First-principles data

DFT-r2SCAN predicts that tetragonal Hf$_{2}$Si in I4/mcm, no. 140 has a G-modulus of 109 GPa, an elastic modulus of 263 GPa, a Poisson's coefficient ν of 0.20, a crystallographic density D$_{x}$ of 11.5 g/cm^3, a bulk modulus (K) of 148 GPa and an elastic anisotropy index Aᵁ of 0.09. As measured, it has a density of 11.7 g/cm³ (C16, X-ray density).
DFT-r2SCAN predicts that CoPt8 in I4/mmm has a G-modulus of 87 GPa and an elastic modulus of 235 GPa.
DFT-r2SCAN predicts that hexagonal Ba$_{7}$Cl$_{2}$F$_{12}$ in P-6, no. 174 has a G-modulus of 25 GPa and an elastic modulus of 65 GPa.
DFT-r2SCAN predicts that Zr3PdGa3 in C2/m has a G-modulus of 64.5 GPa, an elastic modulus of 166 GPa, a Poisson's coefficient ν of 0.29, a crystallographic density D$_{x}$ of 7.54 g/cm^3, a bulk modulus (K) of 131 GPa and an elastic anisotropy index Aᵁ of 0.63.
r2SCAN+rVV10 gives orthorhombic Na$_{3}$In$_{2}$P$_{3}$ in Cmc2$_{1}$, no. 36 a G-modulus of 21 GPa and an elastic modulus of 55 GPa.
r2SCAN+rVV10 predicts that monoclinic LiBH$_{4}$·H$_{2}$O in P2$_{1}$/c, no. 14 has a G-modulus of 5.4 GPa, an elastic modulus of 14.4 GPa, a Poisson's coefficient ν of 0.33, a crystallographic density D$_{x}$ of 0.83 g/cm^3, a bulk modulus (K) of 12.9 GPa and an elastic anisotropy index Aᵁ of 1.7.
DFT-r2SCAN predicts that tetragonal PdAuZn in I4mm, no. 107 has a G-modulus of 28.0 GPa, an elastic modulus of 79.1 GPa, a Poisson's coefficient ν of 0.41, a crystallographic density D$_{x}$ of 13.4 g/cm^3, a bulk modulus (K) of 153 GPa and an elastic anisotropy index Aᵁ of 8.8.
r2SCAN+rVV10 predicts that SrBi2W4O16 in C2/c has a G-modulus of 32 GPa and an elastic modulus of 84 GPa.
DFT-r2SCAN gives monoclinic Y$_{4}$CTe$_{2}$Se in P2/m, no. 10 a G-modulus of 50.6 GPa, an elastic modulus of 125 GPa, a Poisson's coefficient ν of 0.23, a crystallographic density D$_{x}$ of 5.90 g/cm^3, a bulk modulus (K) of 77.3 GPa and an elastic anisotropy index Aᵁ of 0.34.
DFT-r2SCAN gives trigonal Ga$_{3}$SiCN$_{3}$ in P3m1, no. 156 a G-modulus of 132 GPa and an elastic modulus of 325 GPa.
r2SCAN+rVV10 gives olivine-type Ca$_{2}$SiSe$_{4}$ a G-modulus of 16.7 GPa, an elastic modulus of 43.9 GPa, a Poisson's coefficient ν of 0.32, a crystallographic density D$_{x}$ of 3.61 g/cm^3, a bulk modulus (K) of 38.9 GPa and an elastic anisotropy index Aᵁ of 0.48.
DFT-r2SCAN gives DyNiSi2 in Cmcm a G-modulus of 73.4 GPa, an elastic modulus of 186 GPa, a Poisson's coefficient ν of 0.27, a crystallographic density D$_{x}$ of 7.19 g/cm^3, a bulk modulus (K) of 133 GPa and an elastic anisotropy index Aᵁ of 0.27.
DFT-r2SCAN predicts that La2Mn3Cu9P7 in P-6 has a G-modulus of 58.6 GPa, an elastic modulus of 150 GPa, a Poisson's coefficient ν of 0.28, a crystallographic density D$_{x}$ of 6.58 g/cm^3, a bulk modulus (K) of 113 GPa and an elastic anisotropy index Aᵁ of 0.04.
DFT-r2SCAN gives cubic Ca$_{3}$Ag$_{4}$Al$_{4}$ in I-43m, no. 217 a G-modulus of 17.3 GPa, an elastic modulus of 47.4 GPa, a Poisson's coefficient ν of 0.37, a crystallographic density D$_{x}$ of 4.40 g/cm^3, a bulk modulus (K) of 61.4 GPa and an elastic anisotropy index Aᵁ of 0.94.
DFT-r2SCAN gives orthorhombic PrMgSn in Pnma, no. 62 a G-modulus of 36.0 GPa, an elastic modulus of 89.2 GPa, a Poisson's coefficient ν of 0.24, a crystallographic density D$_{x}$ of 5.72 g/cm^3, a bulk modulus (K) of 56.1 GPa and an elastic anisotropy index Aᵁ of 0.37.
r2SCAN+U gives tetragonal Sr$_{2}$FeTiO$_{6}$ in P4/mmm, no. 123 a G-modulus of 110 GPa, an elastic modulus of 274 GPa, a Poisson's coefficient ν of 0.24, a crystallographic density D$_{x}$ of 5.32 g/cm^3, a bulk modulus (K) of 176 GPa and an elastic anisotropy index Aᵁ of 0.02.